Computed values

Crystal; Symmetry; Method; Result
HNa2PZn; P21/m; r²SCAN+rVV10; "cell volume 167.1 Å³; number of formula units Z 2"
NZr; P-62m; DFT-r2SCAN; unit cell volume (Z = 3) 79.12 Å³
CTeY2; P63/mmc; r²SCAN+rVV10; unit-cell volume (Z = 2) 178.2 Å³
CdTe2Zn; I-42d; bond-order (force field); "unit cell volume 488.4 Å³; number of formula units Z 4"
Be5Sc; P6/mmm; PBEsol+SOC; unit cell volume (6 atoms) 61.49 Å³
Cu7Pd2; P-31m; DFT-PBEsol; "unit-cell volume (Z = 1) 109.3 Å³; volume per atom 12.15 Å³"
C4SiTa2V; P3m1; DFT-HSE06; "conventional cell volume 98.25 Å³; number of atoms in the cell 8"
AgPb3; Pm-3m; DFT-PBE; "unit cell volume (Z = 1) 113.9 Å³; volume per atom 28.46 Å³"
Ge2NiY2; C2/m; DFT-r2SCAN; "unit cell volume 394.6 Å³; number of formula units Z 4"
HfN6WZr4; P3m1; DFT (LDA); "unit cell volume 134.2 Å³; number of atoms in the cell 12"
AlCeNi; P-62m; DFT-r2SCAN; "unit cell volume 164.4 Å³; number of atoms in the cell 9"
AlCHf3; Cmcm; DFT-r2SCAN; "unit cell volume 345.8 Å³; number of formula units Z 4"
ScSbGe2Te2; P4mm; PET-OMat-S (machine-learned potential); "volume of the conventional unit cell 146.1 Å³; number of atoms in the cell 6"
Pd5Sr; P6/mmm; DFT-r2SCAN; "unit cell volume 111.4 Å³; number of formula units Z 1"
CsLiSe3U; Cmcm; r²SCAN+rVV10; "unit-cell volume 718.1 Å³; number of atoms in the cell 24; volume per atom 29.92 Å³"
BBaGaO4; Pnma; MACE-MPA-0 (machine-learned potential); "unit cell volume 366.8 Å³; number of formula units Z 4; volume per atom 13.10 Å³"